First-principles data

tetragonal TiCoAl2 (P4/mmm) / mBEEF (remark: other calculations of this phase find no net moment) / magnetic moment 1.72 μB/formula unit
orthorhombic copper germanium telluride (Imm2) / r²SCAN / magnetic moment 0.00 μB/formula unit
trigonal Pt2PdNi3 (P3m1) / WC (remark: another spin order may be lower) / magnetic moment 3.10 μB/formula unit
trigonal La2NiH6 (P3m1) / r²SCAN / magnetic moment 0.00 μB/formula unit
hexagonal NaSn2 (P6/mmm) / r²SCAN / magnetic moment 0.00 μB/formula unit
tetragonal AlZr2O4(AsO4) (I-4) / r²SCAN / magnetic moment 0.00 μB/formula unit
triclinic GdY2Sc3O6(O2)3 (P1) / r²SCAN (remark: the magnetic order is undecided) / magnetic moment 7.00 μB/formula unit
trigonal U2ZrN3 (P-3m1) / r²SCAN / magnetic moment 0.00 μB/formula unit